Simulation summary

Task: estimate the r2SCAN meta-GGA result for Zn₄As₂P (Fd3̄m, cubic).
Answer: orbital-resolved DOS at E_F for Zn 3d (eV⁻¹ per Zn atom) 0.023, orbital-resolved DOS at E_F for As 4s (eV⁻¹ per As atom) 0.005, orbital-resolved DOS at E_F for As 4p (eV⁻¹ per As atom) 0.99 and orbital-resolved DOS at E_F for P 3p (eV⁻¹ per P atom) 0.14

Task: estimate the r2SCAN meta-GGA result for BaSrPt₁₀ (Pmmm, orthorhombic).
Answer: orbital-resolved DOS at E_F for Ba 5d (eV⁻¹ per Ba atom) 0.091, orbital-resolved DOS at E_F for Sr 4d (eV⁻¹ per Sr atom) 0.087 and orbital-resolved DOS at E_F for Pt 5d (eV⁻¹ per Pt atom) 0.53

Task: estimate the r2SCAN meta-GGA result for Sc₃HfP₄ (Cmmm, orthorhombic).
Answer: orbital-resolved DOS at E_F for Sc 3d (eV⁻¹ per Sc atom) 0.27, orbital-resolved DOS at E_F for Hf 5d (eV⁻¹ per Hf atom) 0.38 and orbital-resolved DOS at E_F for P 3p (eV⁻¹ per P atom) 0.073

Task: estimate the r2SCAN meta-GGA result for SrAg₂InS₄ (I4̄2m, tetragonal).
Answer: orbital-resolved DOS at E_F for Ag 4d (eV⁻¹ per Ag atom) 0.27, orbital-resolved DOS at E_F for Sr 4d (eV⁻¹ per Sr atom) 0.045, orbital-resolved DOS at E_F for In 5s (eV⁻¹ per In atom) 0.008, orbital-resolved DOS at E_F for In 5p (eV⁻¹ per In atom) 0.034 and orbital-resolved DOS at E_F for S 3p (eV⁻¹ per S atom) 0.33

Q: What does r2SCAN meta-GGA give for BaPd₂Zn₉ (I4₁/amd, tetragonal)?
A: The orbital-resolved DOS at E_F for Ba 5d (eV⁻¹ per Ba atom) is 1.23, the orbital-resolved DOS at E_F for Pd 4d (eV⁻¹ per Pd atom) is 0.23 and the orbital-resolved DOS at E_F for Zn 3d (eV⁻¹ per Zn atom) is 0.009.

Q: What does r2SCAN meta-GGA give for MoCo₄Ni₁₅ (P4/mmm, tetragonal)?
A: The orbital-resolved DOS at E_F for Mo 4d (eV⁻¹ per Mo atom) is 1.16, the orbital-resolved DOS at E_F for Co 3d (eV⁻¹ per Co atom) is 1.54 and the orbital-resolved DOS at E_F for Ni 3d (eV⁻¹ per Ni atom) is 0.92.

Task: estimate the r2SCAN meta-GGA result for Co₂NiGe (P4/mmm, tetragonal).
Answer: orbital-resolved DOS at E_F for Co 3d (eV⁻¹ per Co atom) 0.45, orbital-resolved DOS at E_F for Ni 3d (eV⁻¹ per Ni atom) 0.19, orbital-resolved DOS at E_F for Ge 4s (eV⁻¹ per Ge atom) 0.034 and orbital-resolved DOS at E_F for Ge 4p (eV⁻¹ per Ge atom) 0.16

Task: estimate the r2SCAN meta-GGA result for Sc₆InGa (P4/mmm, tetragonal).
Answer: orbital-resolved DOS at E_F for Sc 3d (eV⁻¹ per Sc atom) 0.70, orbital-resolved DOS at E_F for In 5s (eV⁻¹ per In atom) 0.004, orbital-resolved DOS at E_F for In 5p (eV⁻¹ per In atom) 0.15, orbital-resolved DOS at E_F for Ga 4s (eV⁻¹ per Ga atom) 0.003 and orbital-resolved DOS at E_F for Ga 4p (eV⁻¹ per Ga atom) 0.16

Q: What does r2SCAN meta-GGA give for Fe₂Ga (P6₃/mmc, hexagonal)?
A: The orbital-resolved DOS at E_F for Fe 3d (eV⁻¹ per Fe atom) is 0.76, the orbital-resolved DOS at E_F for Ga 4s (eV⁻¹ per Ga atom) is 0.039 and the orbital-resolved DOS at E_F for Ga 4p (eV⁻¹ per Ga atom) is 0.23.

Task: estimate the r2SCAN meta-GGA result for L21 Co₂CrAl.
Answer: orbital-resolved DOS at E_F for Co 3d (eV⁻¹ per Co atom) 0.34, orbital-resolved DOS at E_F for Cr 3d (eV⁻¹ per Cr atom) 1.26 and orbital-resolved DOS at E_F for Al 3p (eV⁻¹ per Al atom) 0.090

Task: estimate the r2SCAN meta-GGA result for Ca2Ir3PdAs4 (P-4m2).
Answer: orbital-resolved DOS at E_F for Ca 3d (eV⁻¹ per Ca atom) 0.23, orbital-resolved DOS at E_F for Ir 5d (eV⁻¹ per Ir atom) 0.46, orbital-resolved DOS at E_F for Pd 4d (eV⁻¹ per Pd atom) 0.34, orbital-resolved DOS at E_F for As 4s (eV⁻¹ per As atom) 0.026 and orbital-resolved DOS at E_F for As 4p (eV⁻¹ per As atom) 0.29

Q: What does r2SCAN meta-GGA give for HfZrZn (Fmmm, orthorhombic)?
A: The orbital-resolved DOS at E_F for Hf 5d (eV⁻¹ per Hf atom) is 0.94, the orbital-resolved DOS at E_F for Zr 4d (eV⁻¹ per Zr atom) is 0.89 and the orbital-resolved DOS at E_F for Zn 3d (eV⁻¹ per Zn atom) is 0.013.